Simulation summary

Task: estimate the DFT (r2SCAN) result for tetragonal KNa(OH)2 (I4/mcm).
Answer: principal EFG component Vzz at the H site 4.65 ×10²¹ V/m², (Vxx − Vyy)/Vzz at the H site 0.01, magnitude of e²qQ/h at the H site 0.321 MHz and highest NQR transition frequency for H 0.241 MHz

Task: estimate the DFT (r2SCAN) result for monoclinic Ag5AuF4 (Cm).
Answer: frequency of the strongest IR mode 199 cm^-1, IR intensity of the most intense mode 332 km/mol, total IR intensity 2069 km/mol and largest ωLO among the polar modes 344 cm^-1

Task: estimate the DFT (PBEsol) result for B20 RuGe.
Answer: average volume per atom 14.1 A^3/atom

Task: estimate the DFT (r2SCAN) result for rhombohedral Na2TiTeO6 (R-3).
Answer: electron effective mass 0.60 m_0

Q: What does DFT (r2SCAN) give for orthorhombic Sr2Pd2Ge3 (Cmcm)?
A: The interband ε2 at 3 eV is 12 and the interband ε2 at 5 eV is 6.3.

Q: What does PBEsol+DMFT give for trigonal VSn3Se8 (P-3m1) ((0001) in-plane biaxial strain of -2.25%)?
A: The largest screened d-shell local moment in the paramagnetic phase is 1.249 Bohr magnetons, the largest instantaneous d-electron local moment is 2.085 Bohr magnetons and the ratio of the quasiparticle effective mass to the band mass is 1.928.

Task: estimate the DFT (PBEsol) result for TaGaF3 (Pm-3m) (remark: doubtful: a missing or small moment may come from starting with too little spin, or none).
Answer: enthalpy of formation -1.43 eV/atom

Task: estimate the PET-OMat-S (machine-learned potential) result for tetragonal Lu2PdAg (P4/mmm).
Answer: min. optical phonon freq. at Γ (imag. as negative) 66.25 cm^-1

Task: estimate the DFT (r2SCAN) result for rhombohedral LaZr3F15 (R3m).
Answer: no 1.563 and nc 1.564

Task: estimate the DFT (r2SCAN) result for ScAlO3 perovskite (Pnma).
Answer: splitting of the top two valence bands 0.10 eV

Task: estimate the DFT (r2SCAN) result for hexagonal Zr2ZnN (P63/mmc).
Answer: Zr 4d PDOS at EF (states/eV/Zr atom) 0.59, Zn 3d PDOS at EF (states/eV/Zn atom) 0.016 and N 2p PDOS at EF (states/eV/N atom) 0.069

Task: estimate the the RPA on formation and cohesion (on r2SCAN's orbitals) result for CaIn (Pm-3m) (remark: from fcc In).
Answer: random-phase-approximation (RPA) formation energy -0.44 eV/atom

Task: estimate the DFT (r2SCAN) result for monoclinic Bi2InO4F (C2/m) ((001) in-plane biaxial strain of +1.6%).
Answer: calculated direct band gap 2.709 eV

Task: estimate the DFT (r2SCAN) result for rhombohedral La3ScO6 (R-3).
Answer: 5d-projected electron count per La site in the occupied bands 1.2, La 5d-band center vs. VBM (occupied states) -1.74 eV, 4f-projected electron count per La site in the occupied bands 0.2, La 4f-band center vs. VBM (occupied states) -0.95 eV, 3d-projected electron count per Sc site in the occupied bands 1.2 and Sc 3d-band center vs. VBM (occupied states) -1.76 eV

Q: What does DFT (PBEsol) give for orthorhombic Sr2Cu2In (Immm)?
A: The enthalpy of formation is -0.18 eV/atom.

Q: What does derived from diffusion Monte Carlo on cohesion (with LDA's fixed nodes) and from the RPA on formation and cohesion (on r2SCAN's orbitals) give for orthorhombic BaBr2?
A: The cohesive energy missed by the RPA is 0.29 eV/atom.